DFT results

amorphous Ta64Zr26Al10 oxide; r2SCAN+rVV10 (remark: a learned potential made the glass); density: 6.914 g/cm³; Young's modulus: 105.237 GPa; mean coordination of the cations: 5.762; mean bond length: 2.003 Å; formation energy: -3.184 eV/atom
Ti5NiN (space group C2/m); r2SCAN; density: 5.22 g/cm³; energy above competing phases: 77 meV/atom; cohesive energy: 5.38 eV/atom; states at Fermi level: 0.83 per eV per atom
tetragonal BeZn4S5 (space group I-4m2); r2SCAN; density: 3.87 g/cm³; energy above competing phases: 22 meV/atom; cohesive energy: 3.45 eV/atom
W–Y–Al–P glass (51 at.% W, 20 at.% Y, 12 at.% Al and 17 at.% P); r2SCAN (remark: a learned potential made the glass; the alloy has partly unmixed); density: 10.7 g/cm³
rhombohedral CuNi2Li6N3 (space group R-3); r2SCAN; density: 3.45 g/cm³; cohesive energy: 3.47 eV/atom; states at Fermi level: 0.029 per eV per atom
orthorhombic Pd4Th (space group Imma); r2SCAN; density: 12.25 g/cm³; energy above competing phases: -10 meV/atom; cohesive energy: 5.28 eV/atom; states at Fermi level: 0.23 per eV per atom
rhombohedral In2Sc3N5 (space group R3m); r2SCAN; density: 5.52 g/cm³; energy above competing phases: 171 meV/atom; cohesive energy: 5.26 eV/atom
hexagonal HgCuPu (space group P63/mmc); r2SCAN; density: 13.91 g/cm³; energy above competing phases: 27 meV/atom; cohesive energy: 2.76 eV/atom; states at Fermi level: 0.91 per eV per atom